Calculated properties

CuS [F-43m, cubic] was studied in PBEsol+SOC, where its density of states within about 0.4 eV of the Fermi level equals 0.740 states/eV per atom.
Within r²SCAN, Sr₂ZnGa₅ [Cmcm, orthorhombic] is found to have a permittivity at 633 nm (ε1) of 2.7 and a permittivity at 633 nm (ε2) of 24.
Cs2Li2SeTe [P4mm] was studied in TPSSh, where its calculated band gap equals 3.11 eV.
Within r2SCAN with spin–orbit coupling, holes in Cs2PtH6 [Fm-3m] is found to have a highest power factor over relaxation time (300 K) of 12 ×10¹⁰ W/(m K² s), a highest power factor over relaxation time (600 K) of 15 ×10¹⁰ W/(m K² s) and a highest power factor over relaxation time (900 K) of 14 ×10¹⁰ W/(m K² s).
CaYPd₂Ga₂ [P-3m1, trigonal] was studied in r²SCAN, where its plasma frequency equals 5.41 eV, its rms Fermi velocity equals 6.46 ×10⁵ m/s, its resistivity times mean free path equals 11.4 ×10⁻¹⁶ Ω m², its lowest plasma frequency equals 4.04 eV, its highest plasma frequency equals 5.98 eV and its resistivity times mean free path along best axis equals 9.76 ×10⁻¹⁶ Ω m².
CoPd [Pmma, orthorhombic] (-3% biaxial strain in the (001) plane) was studied in SevenNet-l3i5 (machine-learned potential), where its volume equals 13.2 Å³ per atom.
Within PET-OMat-S (machine-learned potential), WMoGe₂Si₂ [Amm2, orthorhombic] is found to have a volume of 14.5 Å³ per atom.
Within r²SCAN, Co₂Ni₃Pt₂ [C2/m, monoclinic] is found to have a magnetisation of 0.95 T and a spin polarisation at Fermi level of -63 %.
Within r2SCAN with HSE06 band edges, an Al atom occupying a Si lattice site (Al(Si)) in SrSiN₂ [P2₁/c, monoclinic] (in the growth that favours it most) (remark: further charges may be stable) is found to have a formation energy with Fermi level in mid gap of 0.06 eV.
Hf₃Ga₃Al₂ [Cmcm, orthorhombic] was studied in r²SCAN, where its resistivity times mean free path along worst axis equals 36.4 ×10⁻¹⁶ Ω m².
Within r2SCAN with spin–orbit coupling, Tl₂Ca₃F₈ [C2/m, monoclinic] is found to have a valence spin splitting of 0.00 meV, a valence spin splitting coefficient α of 0.00 eV Å, a conduction spin splitting of 0.00 meV and a conduction spin splitting coefficient α of 0.00 eV Å.
Ca₂Au₃In₄Si₂ [Cmmm, orthorhombic] was studied in r²SCAN, where its bulk modulus equals 74 GPa.
Ge₃Si [R-3m, rhombohedral] was studied in r²SCAN, where its volume equals 22.1 Å³ per atom.
La₃MgAl₂O₉ [P-3m1, trigonal] was studied in HSE06, where its calculated band gap equals 0.00 eV.
Fe3O2(O2)3 [R-3m] was studied in r2SCAN+U, where its plasma frequency equals 0.54 eV, its rms Fermi velocity equals 1.89 ×10⁵ m/s, its resistivity times mean free path equals 350 ×10⁻¹⁶ Ω m², its lowest plasma frequency equals 0.20 eV, its highest plasma frequency equals 0.65 eV and its resistivity times mean free path along best axis equals 252 ×10⁻¹⁶ Ω m².
MnIr₂Ga [P4/mmm, tetragonal] was studied in PBEsol+DMFT, where its largest lasting moment of a d shell in the paramagnet equals 3.584 μB and its largest instantaneous moment of a d shell equals 3.746 μB.